Computed values

With HSE06, we obtain for Cs₂AgScI₆ (Fm3̄m) a computed band-gap energy of 3.13 eV.
With r²SCAN+rVV10, we obtain for Tl₂(BH₄)Br (R3m) a mass per unit volume of 5.69 g/cm3 and a cohesive energy E_c of 3.01 eV atom⁻¹.